{"compound": "Ca2MgCd", "space_group": "P4/mmm", "system": "pair: Cd Mg", "method": "PET-MAD scaled to r²SCAN, in a cluster expansion on structures that the potential relaxed and DFT didn't", "order–disorder transition temperature from an MLIP-based cluster expansion scaled to DFT [K]": 79, "T for full site disorder (MLIP-based CE, DFT-scaled) [K]": 83, "degree of antisite disorder at T = 1000 K from an ML-potential cluster expansion rescaled to DFT [%]": 50, "E_ord (MLIP-CE, scaled to DFT) [meV atom⁻¹]": 3}